DFT results

Sc15MnC8 (P3m1) / r2SCAN meta-GGA / net magnetic moment 3.77 μB/formula unit
cubic Co<sub>2</sub>TiIn (Fm-3m, no. 225) / r2SCAN meta-GGA / net magnetic moment 0.00 μB/formula unit
α-Sr<sub>2</sub>CrO<sub>4</sub> / DFT (PBEsol) (remark: other calculations of this phase find no net moment) / net magnetic moment 1.96 μB/formula unit
tetragonal FeCu<sub>2</sub>Al<sub>4</sub> (I4/mmm, no. 139) / r2SCAN meta-GGA / net magnetic moment 0.00 μB/formula unit
MgMnRu4Ga2 (Immm) / r2SCAN meta-GGA (remark: another spin order may be lower) / net magnetic moment 1.46 μB/formula unit
HgCdSbBr (Pmma) / r2SCAN+D4 / net magnetic moment 0.00 μB/formula unit
RbCaCl3 (R-3) / r2SCAN+rVV10 / net magnetic moment 0.00 μB/formula unit
orthorhombic ScHf<sub>2</sub>Sb (Cmcm, no. 63) / r2SCAN meta-GGA / net magnetic moment 0.00 μB/formula unit